DFT results

Q: What does r²SCAN give for Li<sub>3</sub>OsO<sub>4</sub> (space group P2/c, No. 13)?
A: The effective mass of electrons at an angle of 9° to [10−1] is 8.6 m0, the effective electron mass in the b direction is 11 m0 and the effective mass of electrons at an angle of 9° to [101] is 15 m0.

Q: What does r2SCAN+rVV10 give for C7H12ClCuN5O6 (space group P-1)?
A: The effective mass of electrons at an angle of 17° to [1−1−1] is 20 m0.